DFT results

| formula | space group | theory | result | expt. |
|---|---|---|---|---|
| fluorite-type PtGa2 | - | LDA | density of states within about 0.2 eV of the Fermi level 0.383 states/eV per atom; mean Fermi velocity 10.50 10⁵ m/s | - |
| CdZnSSe | #156 | LDA | elastic constant C33 131.9 GPa; elastic constant C44 19.66 GPa; Poisson's ratio (Hill average) 0.346; longitudinal speed of sound in a polycrystal 4.280 km/s; transverse speed of sound in a polycrystal 2.078 km/s; elastic Debye temperature 246.3 K | - |
| PuNi | #63 | r2SCAN | density 12.82 g/cm³; energy above competing phases 29 meV/atom; cohesive energy 4.15 eV/atom | density 12.9 g/cm³ (TlI type, X-ray) |
| antiperovskite La3AlN | - | r2SCAN | plasma energy in r2SCAN 3.27 eV; resistivity at 300 K of a square wire 8 nm wide in r2SCAN 59.1 μΩ cm; phonon-limited resistivity at 77 K by Ziman's formula in r2SCAN 7.16 μΩ cm; rise of the phonon-limited resistivity with temperature at 300 K in r2SCAN 0.36 % per K; Drude lifetime of the electrons at 300 K in r2SCAN 11.2 fs; ratio of the highest to the lowest resistivity by direction in r2SCAN 1 | - |